epsilon1-Cu3Ge (space group Pmmn, no. 59), dilute limit of Ta doping
functional: DFT (r2SCAN)
remark: it replaces Cu
solution energy E_sol at solute saturation: 1.45 eV
solute relaxation volume: 9.0 Å³ per solute atom

tetragonal MoSi2, dilute limit of Mg doping
functional: DFT (r2SCAN)
remark: it replaces Si
solution energy E_sol at solute saturation: 0.97 eV
solute relaxation volume: 5.0 Å³ per solute atom

L10 FePt (space group P4/mmm), dilute Sc solute
functional: DFT (r2SCAN)
remark: it replaces Fe
solution energy E_sol at solute saturation: 0.67 eV
solute relaxation volume: 6.2 Å³ per solute atom
magnetic moment m of the solute: -0.1 μ_B

Al7Cu16Tm6 (space group Fm-3m, no. 225), dilute limit of Ru doping
functional: DFT (r2SCAN)
remark: it replaces Cu
solution energy E_sol at solute saturation: 0.32 eV
solute relaxation volume: 1.9 Å³ per solute atom

B2 CoFe, dilute limit of Ag doping
functional: DFT (r2SCAN)
remark: it replaces Fe
solution energy E_sol at solute saturation: 1.46 eV
solute relaxation volume: 4.5 Å³ per solute atom

Nb3Cr3N (space group Fd-3m), dilute S solute
functional: DFT (r2SCAN)
remark: it replaces Cr
solution energy E_sol at solute saturation: 1.22 eV
solute relaxation volume: -2.1 Å³ per solute atom

Hf3NZn3 (space group Fd-3m, no. 227), dilute limit of Cu doping
functional: DFT (r2SCAN)
remark: it replaces Zn
solution energy E_sol at solute saturation: -0.08 eV
solute relaxation volume: -2.1 Å³ per solute atom

AlB2-type TaB2 (space group P6/mmm), dilute Ca solute on Ta's site
functional: DFT (r2SCAN)
solution energy E_sol at solute saturation: -0.53 eV
solute relaxation volume: 4.2 Å³ per solute atom
binding energy E_b of the most strongly bound adjacent solute–vacancy pair: -0.55 eV